DFT results

pyrargyrite (Ag3SbS3) (R3c), electrons by r2SCAN+SOC (remark: The undoped crystal's own electrons and holes change the coefficient by 10 μV/K or more up to 10¹⁸ per cm³ at 900 K, and the second set's often at heavier doping and lower temperature too. Those values hang on the gap, and on giving electrons and holes the same relaxation time. r2SCAN usually makes a gap too narrow. HSE06 gives these bands a gap of 1.64 eV) → (PF/τ)_max (300 K) 11 ×10¹⁰ W/(m K² s), (PF/τ)_max (600 K) 30 ×10¹⁰ W/(m K² s), (PF/τ)_max (900 K) 44 ×10¹⁰ W/(m K² s)
orthorhombic Os<sub>2</sub>BC<sub>3</sub> (No. 42) by r2SCAN → average DOS within approximately ±0.4 eV of the Fermi level 0.355 states/eV per atom, arithmetic mean of the Voigt and Reuss shear moduli 122.8 GPa, Young's modulus (Voigt–Reuss–Hill average) 316.7 GPa, Poisson's ratio ν<sub>H</sub> in the Hill approximation 0.289, v<sub>L</sub> (polycrystal) 5.890 km/s, transverse elastic wave velocity in the polycrystal 3.206 km/s
hexagonal La<sub>3</sub>MgAlS<sub>7</sub> (No. 173), Mg vacancy by HSE06 → charge-state transition level (0/2−) referenced to the VBM 0.76 eV, charge-state transition level (0/2−) under the CBM 2.61 eV
orthorhombic Co<sub>3</sub>In<sub>2</sub>B<sub>2</sub> (No. 65) by PET-OMat-S (machine-learned potential) → lowest zone-center optical phonon frequency (negative if imaginary) 57.27 cm-1
tetragonal ThRh<sub>2</sub>Si<sub>2</sub> (No. 139) by r2SCAN (remark: without LO-TO splitting) → highest optical phonon frequency at Γ 399 cm-1
HgVO3 (P-1), holes by r2SCAN+SOC → thermoelectric power at 600 K and a carrier density of 1e+18 cm⁻³ 665 uV/K, thermoelectric power at 600 K and a carrier density of 1e+19 cm⁻³ 466 uV/K, thermoelectric power at 600 K and a carrier density of 1e+20 cm⁻³ 269 uV/K, thermoelectric power at 600 K and a carrier density of 1e+21 cm⁻³ 90 uV/K
monoclinic Mg<sub>2</sub>Sn<sub>2</sub>SiO<sub>8</sub> (No. 12) by PBEsol+D3(BJ) → conduction-band effective mass 0.31 m₀
hexagonal Rb<sub>3</sub>W<sub>2</sub>Cl<sub>9</sub> (No. 194), T = 300 K by r2SCAN+U+rVV10 → κ<sub>L</sub> along a in a single 100 nm grain 0.38 W/m·K, single-grain lattice thermal conductivity κ<sub>l</sub> (b axis, 100 nm grain) 0.38 W/m·K, c-axis κ<sub>ph</sub> within one 100 nm crystallite 0.42 W/m·K